* BaMg2SbBi (space group P3m1): GLLB-SC hole effective mass (harmonic mean over directions) 0.232 m_e
* VCr2ScO6 (space group No. 146): GW (G0W0 from r²SCAN) calculated band gap 1.74 eV